Calculated properties

Al₃Ag (Pmmm, #47) | GGA-PBEsol (remark: doubtful: two programs disagree under PBEsol) | macroscopic Grüneisen parameter at 300 K: 2.307